First-principles data

1. Bi1 Ga1 Se3 in R3m: PET-OMAD-S+D3(BJ) (machine-learned potential) unit cell volume (hexagonal axes) 344.0 Å³, number of atoms in the cell 15
2. Se4 Zr1 in P21/m: r²SCAN+rVV10 unit cell volume 506.8 Å³, number of atoms in the cell 20
3. Ag7 Zn3 in C2/m: r2SCAN meta-GGA volume of the conventional unit cell (Z = 2) 326.1 Å³
4. WC-type VN in P-6m2: r2SCAN meta-GGA unit cell volume 16.96 Å³, number of formula units Z 1
5. Li2 Rb2 S1 Se1 in P4mm: HSE06 hybrid DFT unit cell volume 151.1 Å³, number of formula units Z 1, volume per atom 25.18 Å³
6. Cu6 Ga1 in R-3m: MACE-MPA-0 (machine-learned potential) volume of the conventional unit cell (hexagonal axes, Z = 3) 261.8 Å³, volume per atom 12.47 Å³
7. Ir1 O8 Ru3 in Cmmm: MACE-MPA-0 (machine-learned potential) unit-cell volume (24 atoms) 263.9 Å³
8. CdMg4STe4 in Imm2: DFT (PBEsol) unit cell volume 623.5 Å³, number of formula units Z 2
9. rock-salt SrO in Fm-3m: DFT-LDA volume of the unit cell 130.0 Å³, number of formula units Z 4
10. Mn1 Se8 Ti4 in F-43m: DFT (PBEsol) cell volume (Z = 4) 1114 Å³
11. Co4 Fe1 Ni8 in C2/m: r2SCAN meta-GGA volume of the conventional unit cell (Z = 2) 277.7 Å³
12. Al1 B1 N1 Sb1 in R3m: PET-OMat-S (machine-learned potential) unit cell volume (hexagonal axes) 178.7 Å³, number of atoms in the cell 12